{"formula": "CuRb₂HCl₆", "sg": "I4/mmm", "xc": "r²SCAN+rVV10", "atomic volume [Å³ per atom]": 24.1}
{"formula": "Al₂AgCuO₄", "sg": "R-3m", "case": "2 + 2 superlattice", "xc": "r2SCAN", "atomic volume [Å³ per atom]": 10.5}